Crystal, Space group, Functional, Unit-cell volume (28 atoms) [Å³]
LaNi2C4, No. 141, HSE06, 314.1